Simulation summary

Calculations on tetragonal Rb$_2$ZnCl$_2$F$_2$ in I4/mmm, #139 with r²SCAN yield an EFG V$_{zz}$ (F) of 8.88 ×10²¹ V/m² and a η of the EFG at F of 0.20. With r²SCAN+U, we obtain for rhombohedral BiNi$_2$ScO$_6$ in R3, #146 (calculated at 300 K) a single-grain lattice thermal conductivity κ$_l$ (a axis, 100 nm grain) of 5.0 W/(m·K), a b-axis κ$_{ph}$ within one 100 nm crystallite of 5.0 W/(m·K) and a κ$_L$ ∥ c (within one 100 nm grain) of 5.2 W/(m·K). With HSE12s, we obtain for V$_\text{Ir}^{×}$ in cubic Ir$_2$ZnGa in Fm$\bar{3}$m, #225 (simulation box of 32 atoms) a density of states within about 0.4 eV of the Fermi energy of 0.249 states/eV per atom. Calculations on cubic TaVMoCu in F$\bar{4}$3m, #216 with PET-OMat-S (machine-learned potential) yield a frequency of the lowest Γ-point optical mode (negative values denote imaginary frequencies) of 141.0 1/cm. With r²SCAN, against HSE06's band edges, we obtain for N$_\text{O}$ in hexagonal Zn$_2$Mo$_3$O$_8$ in P6$_3$mc, #186 a donor depth below E$_c$ of 1.92 eV, an acceptor ionisation energy (E$_A$ − E$_V$) of 1.39 eV, an ionization energy of the deepest defect level, measured from the nearer band edge of 1.39 eV, a defect emission peak energy of 0.88 eV and a defect capture barrier E$_b$ (classical) of 0.30 eV. With r²SCAN, we obtain for monoclinic InNb$_2$O$_6$ in C2/m, #12 an elastic stiffness C11 of 171 GPa, an elastic stiffness C12 of 79.6 GPa, an elastic stiffness C13 of 54.8 GPa, an elastic stiffness C22 of 256 GPa, an elastic stiffness C23 of 29.8 GPa and an elastic stiffness C33 of 97.1 GPa. Calculations on cubic Ca$_3$PN(100) on tetragonal Rb$_2$HgO$_2$(001) with r²SCAN+rVV10 with HSE06 band edges yield an E$_v$(Ca$_3$PN) - E$_v$(Rb$_2$HgO$_2$) of 3.28 eV and an E$_c$(Ca$_3$PN) - E$_c$(Rb$_2$HgO$_2$) of 1.51 eV. With r²SCAN+rVV10, we obtain for K3Nd2TmSe6 in C2/m, monoclinic a volume per atom of 29.5 A^3/atom. Calculations on monoclinic Ca$_2$Ag$_3$Zn$_2$ in C2/m, #12 with r²SCAN yield a per-atom electron population of the occupied Ag(4d) states of 9.9, an occupied Ag 4d band center relative to the Fermi level of -5.05 eV, a per-atom electron population of the occupied Zn(3d) states of 10 and an occupied Zn 3d band center relative to the Fermi level of -7.61 eV. Calculations on P4/nmm LaOF(001) on I-42m Cu2CdSnTe4(001) with r²SCAN+rVV10 yield a separation work of 0.43 J/m², a minimum atom–atom distance between film and substrate of 2.13 angstrom and a potential step due to the interface dipole of -0.37 eV. Calculations on orthorhombic YHfZn$_4$ in Pmmm, #47 with r²SCAN yield a computed E$_g$ of 0.00 eV. Calculations on Rb2Cd2BiAs in P4mm with r²SCAN+rVV10 shifted to the HSE06 gap yield a n(0) of 3.41, an ε$_{inf}$ of 11.6, a refractive index at a wavelength of 589 nm of 3.83, a long-wavelength Δn of 0.580, a birefringence at a wavelength of 589 nm of 0.468 and a threshold energy for direct absorption of 1 per micrometer of 0.46 eV.